Computed values

GaNi₆Fe₅ (space group Immm) / r2SCAN / shortest Fe–Ni bond length 2.45 Å / shortest Ni–Ga bond length 2.47 Å / shortest Fe–Fe distance 2.51 Å
RhGaF₆ (space group R3̄) / N12 (remark: doubtful) / hole effective mass mh* harmonically averaged over directions 6.473 m_0